Calculated properties

orthorhombic tantalum lead carbide Ta3PbC (Cmcm) was studied in hybrid DFT (HSE06), where its calculated energy band gap equals 0.00 eV. Within DFT (r2SCAN), Cs2Zn3PuF12 (R-3m) is found to have a calculated energy band gap of 1.07 eV. Within DFT (r2SCAN), tetragonal vanadium molybdenum germanide V5MoGe2 (P-4m2) is found to have a calculated energy band gap of 0.00 eV. Within hybrid DFT (HSE06), monoclinic RuCuAl2 intermetallic (Cm) is found to have a calculated energy band gap of 0.00 eV.